barium disulfide (BaS2) (I4/mcm, tetragonal) by PET-OMat-S (machine-learned potential) → cell volume V (Z = 4) 339.1 Å³, volume per atom 28.26 Å³